First-principles data

r²SCAN run on CaGa3Ge [Cm] finished: magnitude of C_Q(Ge) = 33.9 MHz, highest NQR transition frequency for Ge = 5.56 MHz
r²SCAN run on tetragonal AlGa3Ir4La2 [P-4m2, no. 115] finished: magnitude of C_Q(Al) = 1.05 MHz, highest NQR transition frequency for Al = 0.316 MHz
r2SCAN+rVV10 run on NaMgSb [P4/nmm] finished: magnitude of C_Q(Mg) = 0.395 MHz, highest NQR transition frequency for Mg = 0.118 MHz, Sb-site V_zz = 1.21 ×10²¹ V/m², (V_xx − V_yy)/V_zz at the Sb site = 0.00, magnitude of C_Q(Sb) = 15.8 MHz, highest NQR transition frequency for Sb = 4.75 MHz
r²SCAN run on monoclinic Pd8NbTa2 [C2/m, no. 12] finished: magnitude of C_Q(Nb) = 22.9 MHz, highest NQR transition frequency for Nb = 3.77 MHz
r²SCAN run on rhombohedral GaPd6Mg12 [R-3, no. 148] finished: magnitude of C_Q(Ga) = 1.36 MHz, highest NQR transition frequency for Ga = 0.680 MHz
r²SCAN run on tetragonal Sn4CuIr3Sr2 [P-4m2, no. 115] finished: magnitude of C_Q(Cu) = 15.6 MHz, highest NQR transition frequency for Cu = 7.82 MHz
r²SCAN run on monoclinic AlPt2La2 [C2/c, no. 15] finished: magnitude of C_Q(Al) = 3.22 MHz, highest NQR transition frequency for Al = 0.963 MHz
r²SCAN run on RbNaTiF6 [P312] finished: magnitude of C_Q(Na) = 1.74 MHz, highest NQR transition frequency for Na = 0.870 MHz, Ti-site V_zz = 0.28 ×10²¹ V/m², (V_xx − V_yy)/V_zz at the Ti site = 0.00, magnitude of C_Q(Ti) = 1.67 MHz, highest NQR transition frequency for Ti = 0.359 MHz
r²SCAN run on tetragonal AlPt2CaSi [I-4m2, no. 119] finished: magnitude of C_Q(Al) = 1.62 MHz, highest NQR transition frequency for Al = 0.485 MHz, (V_xx − V_yy)/V_zz at the Si site = 0.00
r²SCAN run on hexagonal Ir3ScB3 [P6_3/m, no. 176] finished: magnitude of C_Q(B) = 0.659 MHz, highest NQR transition frequency for B = 0.336 MHz
r2SCAN+rVV10 run on triclinic C12H8F2OS [P-1, no. 2] finished: magnitude of C_Q(S) = 28.2 MHz, highest NQR transition frequency for S = 14.2 MHz
r²SCAN run on SrRh2GaSi [P4/nmm] finished: magnitude of C_Q(Ga) = 6.85 MHz, highest NQR transition frequency for Ga = 3.42 MHz, Si-site V_zz = -2.23 ×10²¹ V/m², (V_xx − V_yy)/V_zz at the Si site = 0.00
r2SCAN+rVV10 run on monoclinic ThLi2Rb2S4 [C2/m, no. 12] finished: magnitude of C_Q(Li) = 0.045 MHz, highest NQR transition frequency for Li = 0.026 MHz, Th-site V_zz = 20.2 ×10²¹ V/m², (V_xx − V_yy)/V_zz at the Th site = 0.12, magnitude of C_Q(Th) = 1519 MHz, highest NQR transition frequency for Th = 454 MHz
r2SCAN+rVV10 run on trigonal ReTlKCl6 [P-31c, no. 163] finished: magnitude of C_Q(Cl) = 30.1 MHz, highest NQR transition frequency for Cl = 15.1 MHz
r2SCAN+rVV10 run on tetragonal CuCsPS4 [I4/mcm, no. 140] finished: magnitude of C_Q(S) = 27.7 MHz, highest NQR transition frequency for S = 14.6 MHz
r²SCAN run on hexagonal ordered ZnIn0.5Ga4.5 [P6/mmm, no. 191] finished: magnitude of C_Q(In) = 45.0 MHz, highest NQR transition frequency for In = 7.50 MHz
r2SCAN+rVV10 run on orthorhombic Cs2O2 [Immm, no. 71] finished: magnitude of C_Q(O) = 18.0 MHz, highest NQR transition frequency for O = 5.40 MHz
r²SCAN run on CoNi5Pd2 [Immm] finished: magnitude of C_Q(Pd) = 72.9 MHz, highest NQR transition frequency for Pd = 21.8 MHz
r²SCAN run on SrAu4Ga [Cmcm] finished: magnitude of C_Q(Ga) = 24.3 MHz, highest NQR transition frequency for Ga = 12.9 MHz
r²SCAN run on tetragonal ZnCo3Ti2 [P4/mmm, no. 123] finished: magnitude of C_Q(Zn) = 6.90 MHz, highest NQR transition frequency for Zn = 2.07 MHz
r2SCAN+rVV10 run on tetragonal ordered Ba0.5Ca0.5Te [I4_1/amd, no. 141] finished: magnitude of C_Q(Ca) = 1.99 MHz, highest NQR transition frequency for Ca = 0.426 MHz, Te-site V_zz = 8.79 ×10²¹ V/m², (V_xx − V_yy)/V_zz at the Te site = 0.88
r²SCAN run on tetragonal In2LaCa [P4/mmm, no. 123] finished: magnitude of C_Q(La) = 33.4 MHz, highest NQR transition frequency for La = 7.16 MHz, In-site V_zz = 4.36 ×10²¹ V/m², (V_xx − V_yy)/V_zz at the In site = 0.17, magnitude of C_Q(In) = 81.3 MHz, highest NQR transition frequency for In = 13.5 MHz
r²SCAN run on monoclinic LaAsO3 [P2_1/m, no. 11] finished: magnitude of C_Q(As) = 201 MHz, highest NQR transition frequency for As = 101 MHz
r²SCAN run on orthorhombic HfCr3Cu2S8 [Pmna, no. 53] finished: magnitude of C_Q(Hf) = 235 MHz, highest NQR transition frequency for Hf = 50.4 MHz